DFT results

| formula | space group | theory | result |
|---|---|---|---|
| LuBe5 | P6/mmm | PBEsol with the coupling to phonons | linear specific heat coefficient 5.08 mJ/(mol K²) |
| PaSb2 | P4/nmm | DFT (r2SCAN) | magnetic moment per atom 0.00 Bohr magnetons per atom |
| BaTlAsP6 | P2_1/m | hybrid DFT (HSE06) | calculated E_g 1.99 eV |
| RhPtTi2 | P4/mmm | DFT (r2SCAN) | V/N 15.2 Å³/atom |